Computed values

yttrium telluride (YTe2) [P4/nmm] by r2SCAN with spin–orbit coupling (remark: The undoped crystal's own electrons and holes change the coefficient by 10 μV/K or more up to 10²⁰ per cm³ at 300 K, up to 10²¹ at 600 K and up to 10²¹ at 900 K, and the second set's often at heavier doping and lower temperature too. Those values hang on the overlap, and on giving electrons and holes the same relaxation time. r2SCAN can close a real gap) → intrinsic Seebeck coefficient along the a axis at 300 K 1 μV K⁻¹, intrinsic Seebeck coefficient along the a axis at 900 K 2 μV K⁻¹
1T-hafnium(IV) sulfide [P-3m1] by HSE06 with spin–orbit coupling → undoped Seebeck coefficient at 900 K -178 μV K⁻¹
calcium indium phosphide (Ca3InP3) [Pnma] by HSE06 with spin–orbit coupling → undoped Seebeck coefficient at 900 K -433 μV K⁻¹
barium strontium calcium telluride (Ba2SrCa3Te6) [C2/m] by HSE06 with spin–orbit coupling → undoped Seebeck coefficient at 900 K -280 μV K⁻¹
sodium aluminum silicide (NaAlSi) [P4/nmm] by r2SCAN with spin–orbit coupling (remark: The undoped crystal's own electrons and holes change the coefficient by 10 μV/K or more up to 10²¹ per cm³ at 300 K, up to 10²¹ at 600 K and up to 10²¹ at 900 K, and the second set's often at heavier doping and lower temperature too. Those values hang on the overlap, and on giving electrons and holes the same relaxation time. r2SCAN can close a real gap. HSE06 gives these bands no gap) → undoped Seebeck coefficient at 300 K 42 μV K⁻¹, undoped Seebeck coefficient at 600 K 55 μV K⁻¹, undoped Seebeck coefficient at 900 K 55 μV K⁻¹
barium hafnium sulfide (Ba6Hf5S16) [I4/mmm] by HSE06 with spin–orbit coupling → undoped Seebeck coefficient at 900 K -511 μV K⁻¹
BiSb3Te3S3 [Cm] by HSE06 with spin–orbit coupling → thermoelectric power of the undoped crystal along its least conducting principal axis at 300 K 203 μV K⁻¹, thermoelectric power of the undoped crystal along its least conducting principal axis at 600 K 175 μV K⁻¹, thermoelectric power of the undoped crystal along its least conducting principal axis at 900 K 174 μV K⁻¹
NaSrAs [P-62m] by r2SCAN with spin–orbit coupling → intrinsic Seebeck coefficient along the a axis at 900 K -751 μV K⁻¹, intrinsic Seebeck coefficient along the c axis at 900 K -475 μV K⁻¹
Cu2Al2Te3S [C2] by r2SCAN with spin–orbit coupling → undoped Seebeck coefficient at 900 K -373 μV K⁻¹
delta-diyttrium trisulfide by r2SCAN with spin–orbit coupling → undoped Seebeck coefficient at 900 K -342 μV K⁻¹
gold tin phosphide (Au3SnP7) [P21/m] by HSE06 with spin–orbit coupling → thermoelectric power of the undoped crystal along its least conducting principal axis at 300 K 632 μV K⁻¹, thermoelectric power of the undoped crystal along its least conducting principal axis at 600 K 315 μV K⁻¹, thermoelectric power of the undoped crystal along its least conducting principal axis at 900 K 191 μV K⁻¹
SiAsSe3 [R-3] by HSE06 with spin–orbit coupling → intrinsic Seebeck coefficient along the a axis at 900 K -293 μV K⁻¹, intrinsic Seebeck coefficient along the c axis at 900 K 436 μV K⁻¹
Ag2GeTe3 [Cmc21] by HSE06 with spin–orbit coupling → intrinsic Seebeck coefficient along the a axis at 300 K -670 μV K⁻¹, intrinsic Seebeck coefficient along the a axis at 600 K -344 μV K⁻¹, intrinsic Seebeck coefficient along the a axis at 900 K -204 μV K⁻¹, undoped b-axis Seebeck coefficient at 300 K -402 μV K⁻¹, undoped b-axis Seebeck coefficient at 600 K -139 μV K⁻¹, undoped b-axis Seebeck coefficient at 900 K 7 μV K⁻¹
mercury cadmium oxide (HgCd2O3) [R-3m] by r2SCAN with spin–orbit coupling (remark: The undoped crystal's own electrons and holes change the coefficient by 10 μV/K or more up to 10¹⁹ per cm³ at 600 K and up to 10²⁰ at 900 K, and the second set's often at heavier doping and lower temperature too. Those values, of which some even have their sign reversed, hang on the gap, and on giving electrons and holes the same relaxation time. r2SCAN usually makes a gap too narrow. HSE06 gives these bands a gap of 1.35 eV) → intrinsic Seebeck coefficient along the a axis at 300 K -414 μV K⁻¹, intrinsic Seebeck coefficient along the a axis at 600 K -173 μV K⁻¹, intrinsic Seebeck coefficient along the a axis at 900 K -102 μV K⁻¹, intrinsic Seebeck coefficient along the c axis at 300 K -498 μV K⁻¹, intrinsic Seebeck coefficient along the c axis at 600 K -241 μV K⁻¹, intrinsic Seebeck coefficient along the c axis at 900 K -171 μV K⁻¹
CuIn3P2S2 [P-4m2] by r2SCAN with spin–orbit coupling (remark: The undoped crystal's own electrons and holes change the coefficient by 10 μV/K or more up to 10¹⁸ per cm³ at 300 K, up to 10¹⁹ at 600 K and up to 10²⁰ at 900 K, and the second set's often at heavier doping and lower temperature too. Those values, of which some even have their sign reversed, hang on the gap, and on giving electrons and holes the same relaxation time. r2SCAN usually makes a gap too narrow. HSE06 gives these bands a gap of 1.02 eV) → undoped Seebeck coefficient at 300 K -386 μV K⁻¹, undoped Seebeck coefficient at 600 K -196 μV K⁻¹, undoped Seebeck coefficient at 900 K -146 μV K⁻¹
Ga2SbP [P-4m2] by r2SCAN with spin–orbit coupling (remark: The undoped crystal's own electrons and holes change the coefficient by 10 μV/K or more up to 10¹⁸ per cm³ at 600 K and up to 10¹⁹ at 900 K, and the second set's often at heavier doping and lower temperature too. Those values, of which some even have their sign reversed, hang on the gap, and on giving electrons and holes the same relaxation time. r2SCAN usually makes a gap too narrow. HSE06 gives these bands a gap of 0.68 eV) → intrinsic Seebeck coefficient along the a axis at 300 K -164 μV K⁻¹, intrinsic Seebeck coefficient along the a axis at 600 K -131 μV K⁻¹, intrinsic Seebeck coefficient along the a axis at 900 K -102 μV K⁻¹, intrinsic Seebeck coefficient along the c axis at 300 K -410 μV K⁻¹, intrinsic Seebeck coefficient along the c axis at 600 K -199 μV K⁻¹, intrinsic Seebeck coefficient along the c axis at 900 K -118 μV K⁻¹
gold aluminum telluride (AuAlTe2) [Pccm] by r2SCAN with spin–orbit coupling → intrinsic Seebeck coefficient along the a axis at 600 K -5 μV K⁻¹, intrinsic Seebeck coefficient along the a axis at 900 K -64 μV K⁻¹, undoped b-axis Seebeck coefficient at 600 K -587 μV K⁻¹, undoped b-axis Seebeck coefficient at 900 K -413 μV K⁻¹, intrinsic Seebeck coefficient along the c axis at 600 K -53 μV K⁻¹, intrinsic Seebeck coefficient along the c axis at 900 K 17 μV K⁻¹
BPSe4 [I-4] by r2SCAN with spin–orbit coupling → intrinsic Seebeck coefficient along the a axis at 900 K 134 μV K⁻¹, intrinsic Seebeck coefficient along the c axis at 900 K 16 μV K⁻¹
palladium gold fluoride (PdAu2F6) [P-1] by HSE06 with spin–orbit coupling → thermoelectric power of the undoped crystal along its lowest-resistivity direction at 900 K -1040 μV K⁻¹, thermopower S at 900 K (undoped, direction of second-highest electrical conductivity) -594 μV K⁻¹, thermoelectric power of the undoped crystal along its least conducting principal axis at 900 K -89 μV K⁻¹
Pb(SeO3)2 [P21/c] by r2SCAN with spin–orbit coupling → undoped Seebeck coefficient at 900 K -782 μV K⁻¹
Pt4SeS3 [P-4m2] by r2SCAN with spin–orbit coupling (remark: The undoped crystal's own electrons and holes change the coefficient by 10 μV/K or more up to 10¹⁸ per cm³ at 600 K and up to 10¹⁹ at 900 K, and the second set's often at heavier doping and lower temperature too. Those values hang on the gap, and on giving electrons and holes the same relaxation time. r2SCAN usually makes a gap too narrow. HSE06 gives these bands a gap of 1.44 eV) → intrinsic Seebeck coefficient along the a axis at 300 K 410 μV K⁻¹, intrinsic Seebeck coefficient along the a axis at 600 K 158 μV K⁻¹, intrinsic Seebeck coefficient along the a axis at 900 K 79 μV K⁻¹, intrinsic Seebeck coefficient along the c axis at 300 K -792 μV K⁻¹, intrinsic Seebeck coefficient along the c axis at 600 K -314 μV K⁻¹, intrinsic Seebeck coefficient along the c axis at 900 K -206 μV K⁻¹
diyttrium trichloride [C2/m] by r2SCAN with spin–orbit coupling (remark: The undoped crystal's own electrons and holes change the coefficient by 10 μV/K or more up to 10¹⁸ per cm³ at 600 K and up to 10²⁰ at 900 K, and the second set's often at heavier doping and lower temperature too. Those values, of which some even have their sign reversed, hang on the gap, and on giving electrons and holes the same relaxation time. r2SCAN usually makes a gap too narrow. HSE06 gives these bands a gap of 1.22 eV) → thermoelectric power of the undoped crystal along its lowest-resistivity direction at 600 K -559 μV K⁻¹, thermoelectric power of the undoped crystal along its lowest-resistivity direction at 900 K -454 μV K⁻¹, thermopower S at 600 K (undoped, direction of second-highest electrical conductivity) -351 μV K⁻¹, thermopower S at 900 K (undoped, direction of second-highest electrical conductivity) -247 μV K⁻¹, thermoelectric power of the undoped crystal along its least conducting principal axis at 600 K 24 μV K⁻¹, thermoelectric power of the undoped crystal along its least conducting principal axis at 900 K 22 μV K⁻¹
barium zinc silicide (BaZnSi) [P63/mmc] by r2SCAN with spin–orbit coupling (remark: The undoped crystal's own electrons and holes change the coefficient by 10 μV/K or more up to 10²¹ per cm³ at 300 K, up to 10²¹ at 600 K and up to 10²¹ at 900 K, and the second set's often at heavier doping and lower temperature too. Those values, of which some even have their sign reversed, hang on the overlap, and on giving electrons and holes the same relaxation time. r2SCAN can close a real gap. HSE06 gives these bands no gap) → intrinsic Seebeck coefficient along the a axis at 300 K 2 μV K⁻¹, intrinsic Seebeck coefficient along the a axis at 600 K 6 μV K⁻¹, intrinsic Seebeck coefficient along the a axis at 900 K 12 μV K⁻¹, intrinsic Seebeck coefficient along the c axis at 300 K -31 μV K⁻¹, intrinsic Seebeck coefficient along the c axis at 600 K -57 μV K⁻¹, intrinsic Seebeck coefficient along the c axis at 900 K -74 μV K⁻¹
BaMg2Sn2 intermetallic [P4/nmm] by r2SCAN with spin–orbit coupling (remark: The undoped crystal's own electrons and holes change the coefficient by 10 μV/K or more up to 10²¹ per cm³ at 300 K, up to 10²¹ at 600 K and up to 10²¹ at 900 K, and the second set's often at heavier doping and lower temperature too. Those values, of which some even have their sign reversed, hang on the overlap, and on giving electrons and holes the same relaxation time. r2SCAN can close a real gap. HSE06 gives these bands no gap) → intrinsic Seebeck coefficient along the a axis at 300 K 3 μV K⁻¹, intrinsic Seebeck coefficient along the a axis at 600 K 2 μV K⁻¹